Calculated properties

orthorhombic Li4Ba3As4 [No. 71]
functional: DFT-HSE06
magnetic moment: 0.00 μB per formula unit

tetragonal Fe2MnAl [No. 99]
functional: DFT-r2SCAN
magnetic moment per formula unit: 8.3 μB

monoclinic Hf7WGa8Ge8 [No. 6]
functional: DFT-r2SCAN
net magnetisation per formula unit: 0.00 μ_B

La2TiTa3N8 [Cm]
functional: DFT-PBEsol
net moment per formula unit: 0.00 μB

tetragonal LaUO4 [No. 88]
functional: DFT-PBE
net moment: 1.00 μB/formula unit

orthorhombic Zr3FeN [No. 63]
functional: DFT-r2SCAN
net magnetic moment: 0.00 μB per formula unit

Co3Al [Pm-3m]
functional: DFT-PBEsol
total spin moment: 3.74 μB/formula unit

tetragonal PbSeO3 (lead selenite) [No. 76]
functional: DFT-r2SCAN
magnetic moment per formula unit: 0.00 μB

rhombohedral MgBr2 (magnesium bromide) [No. 166]
functional: r2SCAN+rVV10
magnetic moment: 0.00 μB per formula unit

Fe3Co2Ni2 [R3m]
functional: DFT-PBEsol
remark: another spin order may be lower
total spin moment per formula unit: 11.57 μB

orthorhombic Cs4Mn3F12 [No. 65]
functional: r2SCAN+U
remark: the magnetic order is undecided
net moment: 0.00 μB/formula unit

tetragonal LiOH (lithium hydroxide) [No. 129]
functional: r2SCAN+rVV10
net magnetic moment: 0.00 μB/formula unit

cubic VS2 (vanadium disulfide) [No. 205]
functional: DFT-HSE06
remark: another spin order may be lower
net moment: 3.0 μB/formula unit

trigonal TiOF2 (titanium oxyfluoride) [No. 152]
functional: r2SCAN+rVV10
total spin moment: 0.00 μB/formula unit

calcite-type iron borate [No. 167]
functional: DFT-PBEsol
remark: not the ground state
total magnetic moment: 4.57 μB/formula unit

monoclinic Fe2CoPt [No. 10]
functional: DFT-r2SCAN
remark: another spin order may be lower
net moment per formula unit: 8.13 μB

cubic In7GaP8 [No. 216]
functional: r2SCAN+rVV10
net magnetisation per formula unit: 0.00 μ_B

tetragonal LaCo2Sb2 [No. 139]
functional: DFT-r2SCAN
magnetic moment: 0.00 μB per formula unit

tetragonal Fe2CoNi [No. 123]
functional: DFT-PBE
net moment: 7.94 μB/formula unit

tetragonal PuNi2Si2 [No. 139]
functional: DFT-r2SCAN
total spin moment per formula unit: 0.00 μB

ScBi3As4 [R-3m]
functional: r2SCAN+rVV10
magnetic moment per formula unit: 0.00 μB

tetragonal SrAg6As2 [No. 123]
functional: DFT-r2SCAN
magnetic moment per formula unit: 0.00 μB

rhombohedral Fe3Pt2Ni3 [No. 160]
functional: DFT-r2SCAN
remark: another spin order may be lower
magnetic moment: 11.73 μB per formula unit

hexagonal CuCrS2 (copper chromium disulfide) [No. 194]
functional: DFT-HSE06
remark: another spin order may be lower
total spin moment: 3.0 μB/formula unit